Calculated properties

Bi2Sb2SeSTe4, isolated sheet by DFT-LDA (remark: doubtful: it includes the strain energy of another functional's geometry) -> mixing energy relative to isostructural BiSbSeTe2 and BiSbSTe2 sheets 2.378 meV/atom